monoclinic In1 Sb1 Se4 (space group P2/m) by vdW-DF3-opt2 => net moment 0.00 μB/formula unit
Co2InGe (space group Fm-3m) by rSCAN => net moment 1.65 μB/formula unit